DFT results

| crystal | space group | theory | undoped conductivity over relaxation time (600 K) [×10¹⁸ per Ω m s] | undoped conductivity over relaxation time (900 K) [×10¹⁸ per Ω m s] |
|---|---|---|---|---|
| antiperovskite Sr3SbN | Pm-3m, #221 | HSE06 + spin-orbit coupling | 0.0010 | 0.030 |